{"formula": "MgO7S2", "sg": "P-1", "case": "evaluated at temperature T = 300 K", "xc": "DFT (r2SCAN)", "isochoric heat capacity [MJ/(m³ K)]": 1.92}
{"formula": "C28H8F10S4", "sg": "P-1", "xc": "r2SCAN+rVV10", "elastic constant (C45) [GPa]": 3.3, "elastic constant (C46) [GPa]": -1.3, "elastic constant (C56) [GPa]": 2.2}
{"formula": "CsSe4Tb", "sg": "P4/nbm", "xc": "r2SCAN+rVV10", "hole mass (in the ab plane) [m_e]": 0.31}
{"formula": "KSrTiBr6", "sg": "Cc", "xc": "r2SCAN+U+rVV10", "effective density of valence states at 300 K [per cm³]": 3.2e+20, "distance to the next valence band of its spin [eV]": 0.00, "distance to the valence top of the other spin [eV]": 1.02}